DFT results

Ca₄Sn₃O₁₀ (I4/mmm) by DFT (PBEsol) => unit cell volume (Z = 2) 451.7 Å³